According to r2SCAN meta-GGA, Ca6PN2Br3 (C2/m) has an n-type DOS effective mass of 1.5 m_0, a 300 K effective density of conduction-band states NC of 4.8e+19 cm⁻³, an energy separation between the two lowest conduction bands of 0.34 eV, a valence-band hole effective mass of 12 m_0, a hole density-of-states effective mass of 14 m_0 and an effective density of states at the valence band edge at room temperature of 1.3e+21 cm⁻³. At the r2SCAN+rVV10 level, stannite-type Cu2CdGeTe4 (103) grown on cubic Si (100), lattice match 2 shows a shortest interfacial contact distance of 2.28 Å and an interface dipole Δ of 0.258 eV. At the r2SCAN shifted to the HSE06 gap level, KYbS2O8 (P-1) shows a RI at 589 nm (vibration direction 17° from b) of 1.60, an index of refraction at 589 nm for light polarized 38° from the c-axis of 1.63 and an index of refraction at 32° to the a-axis for a wavelength of 589 nm of 1.65. At the r2SCAN+rVV10 level, the C12H36AgBiI12N4(001) surface (P-1) (I termination above I and H) shows a change in distance of the outermost I atoms from the slab midplane on relaxation of -0.17 Å.